Task: estimate the r2SCAN result for Cr₃Rh₃Ir₂ (Immm).
Answer: E_above_hull 46 meV atom⁻¹, cohesive energy 5.28 eV/atom, density of states at the Fermi energy 0.81 per eV per atom, unrenormalised electronic heat capacity coefficient 15.20 mJ/(mol K²), crystal density 12.86 g/cm3 and DFT+SOC formation energy -0.160 eV/atom

Task: estimate the PBEsol+DMFT result for Sc₃Fe₂RuSi₃ (Amm2).
Answer: Sommerfeld constant 17.604 mJ/(mol K²)

Q: What does r2SCAN give for FeZrTe (F-43m)?
A: The heat capacity at 50 K and constant volume is 14.7 J/(mol K), the heat capacity at 100 K and constant volume is 42.3 J/(mol K), the heat capacity at 200 K and constant volume is 63.6 J/(mol K), the heat capacity at 298 K and constant volume is 69.6 J/(mol K), the heat capacity at 600 K and constant volume is 73.5 J/(mol K) and the heat capacity at 1000 K and constant volume is 74.4 J/(mol K).

Task: estimate the r2SCAN+rVV10, harmonic result for TlAgI₂ (I4/mcm).
Answer: maximum phonon frequency (r2SCAN) 133 cm⁻¹, r²SCAN-calculated S_vib at 298 K 235.2 J/(mol K), frequency of the leading phonon instability in r²SCAN (negative, 0 if no mode is unstable) 0 cm⁻¹, RMS displacement of Ag along one axis at 0 K (r2SCAN) 0.0591 Å, Ag phonon band center from r2SCAN 64 cm⁻¹ and mean force constant of Ag (r2SCAN) 34 N/m

Q: What does r2SCAN+rVV10 give for glassy C:H (12 at.% H, 3.036 g/cc) (remark: a learned potential made the glass; the glass is under strong stress)?
A: The vibrational entropy at 300 K is 0.375 k_B per atom and the zero-point energy (ZPE) is 194 meV atom⁻¹.

Q: What does r2SCAN give for Sc₂Ni₂Ge₃ (Cmcm)?
A: The E_above_hull is 16 meV atom⁻¹, the cohesive energy is 4.86 eV/atom, the density of states at the Fermi energy is 0.45 per eV per atom, the unrenormalised electronic heat capacity coefficient is 7.35 mJ/(mol K²) and the crystal density is 6.42 g/cm3.

Q: What does r2SCAN give for Ca₂IrSi (Amm2)?
A: The E_above_hull is 79 meV atom⁻¹, the cohesive energy is 4.63 eV/atom, the density of states at the Fermi energy is 0.44 per eV per atom, the unrenormalised electronic heat capacity coefficient is 4.12 mJ/(mol K²), the crystal density is 5.17 g/cm3 and the DFT+SOC formation energy is -0.626 eV/atom.

Q: What does PBEsol+DMFT give for Fe2PtCo3Ir2 (Pmmm)?
A: The Sommerfeld constant is 91.92 mJ/(mol K²).

Q: What does PBEsol+DMFT give for Sc2TiGa (P4/mmm)?
A: The Sommerfeld constant is 11.064 mJ/(mol K²).

Task: estimate the r2SCAN result for Zn₂InGa₄ (Immm).
Answer: E_above_hull 92 meV atom⁻¹, cohesive energy 2.30 eV/atom, density of states at the Fermi energy 0.37 per eV per atom, unrenormalised electronic heat capacity coefficient 6.02 mJ/(mol K²) and crystal density 6.79 g/cm3

Task: estimate the r2SCAN result for La₈Au₂Si (C2/m).
Answer: E_above_hull 41 meV atom⁻¹, cohesive energy 4.37 eV/atom, density of states at the Fermi energy 0.93 per eV per atom, unrenormalised electronic heat capacity coefficient 24.2 mJ/(mol K²), crystal density 7.47 g/cm3 and DFT+SOC formation energy -0.481 eV/atom

Q: What does PBEsol+DMFT give for NiWSb2 (P63/mmc)?
A: The Sommerfeld constant is 4.328 mJ/(mol K²).